Computed values

| compound | space group | theory | result |
|---|---|---|---|
| Cs2SnI6 double perovskite | - | r2SCAN meta-GGA | volume of the unit cell 1662 Å³; number of formula units Z 4 |
| Al2InGaN4 | Cm | SevenNet-l3i5+D3(BJ) (machine-learned potential) | cell volume 380.7 Å³; number of formula units Z 4 |
| Ca3WO6 | R-3 | r2SCAN meta-GGA | unit cell volume (hexagonal axes, Z = 6) 832.2 Å³ |
| Li | Fm-3m | r2SCAN meta-GGA | volume of the unit cell 83.96 Å³; number of atoms in the cell 4 |
| BaSiI | I-4 | r2SCAN meta-GGA | volume of the conventional unit cell 1023 Å³; number of formula units Z 8 |
| Cd3In2GaSb3S3 | Cm | MACE-MPA-0 (machine-learned potential) | unit cell volume 723.8 Å³; number of atoms in the cell 24 |
| Ge4SiC | P3m1 | GFN1-xTB (tight binding) | unit cell volume (Z = 1) 117.7 Å³ |
| CoNiSi4 | C2/m | DFT-LDA | cell volume V (24 atoms) 298.2 Å³ |
| Y2Mn2AlSb | Amm2 | SevenNet-l3i5 (machine-learned potential) | volume of the conventional unit cell (Z = 2) 258.9 Å³ |
| tetragonal Ni3P | - | revPBE | conventional cell volume (Z = 8) 357.8 Å³ |
| RbNa2AgO2 | Pnnm | DFT-LDA | volume of the unit cell 212.4 Å³; number of atoms in the cell 12 |
| RbCaSbBr6 | P312 | HISS+SOC | unit-cell volume (Z = 1) 359.5 Å³ |